First-principles data

With DFT-r2SCAN, we obtain for potassium tetrabromoaluminate (KAlBr₄) [Pnna] a V/N of 34.3 A^3/atom. With a calculation of effective masses (r2SCAN on HSE06's structure, without spin-orbit coupling), we obtain for BaSrBiTaO6 [R3] an absolute VBM offset between spin channels of 0.00 eV. With r2SCAN+rVV10, we obtain for CrVO₃ [R3c] a ΔEf of -2.58 eV per atom. With DFT-PBE, we obtain for SrCo3Ru3As4 [P-6m2] a compression modulus of 173 GPa. Calculations on LiTiPtIn [F4̄3m] with DFT-HSE06 yield a calculated VBM–CBM gap of 1.36 eV. With the Bethe-Salpeter equation (on r2SCAN's bands), we obtain for Li₂MgH₄ [I4/mmm] an Eb^BSE (lowest singlet exciton) of 0.727 eV and an energy of the first non-dark singlet exciton relative to the lowest singlet of 3 meV. With DFT-r2SCAN, we obtain for Ba(N3)2 [P21/m] a V/N of 16.2 A^3/atom. With PET-MAD-S 1.6+D3(BJ) (machine-learned potential), we obtain for a free-standing 2D crystal of ordered Sb₂S₁.₅Se₁.₅ [Pm] (1 layer) an energy of cleavage of 0.47 J m-2. Calculations on B1 rubidium fluoride with DFT (LDA) yield a calculated VBM–CBM gap of 5.38 eV. In the lab, it shows a band gap of 10.4 eV. With PBE+SOC, we obtain for CoAl4 [I4/m] a calculated VBM–CBM gap of 0.00 eV. With DFT-r2SCAN, we obtain for M'-lutetium tantalate [P2/c] (temperature: 300) a lattice thermal conductivity along the most conductive direction at 300 K (BTE, r2SCAN) of 6.11 W/(m K), a direction-averaged phonon thermal conductivity of the isotopically pure crystal at 300 K from the Boltzmann transport equation with r2SCAN of 4.78 W/(m K), a relative weight of four-phonon processes in the scattering of heat-conducting phonons at 300 K (r2SCAN Boltzmann transport) of 8 % and a Λ50 at 300 K (phonon BTE, r2SCAN) of 13.2 nm. Calculations on InSbTe2 [I41/amd] with r2SCAN, from the optical spectrum yield a free-carrier plasma frequency ωp of 4.18 eV.